DFT results

We ran r2SCAN meta-GGA on Cs2In2O3 (space group P2_1/c, monoclinic) and found that its total spin moment is 0.00 μB/formula unit.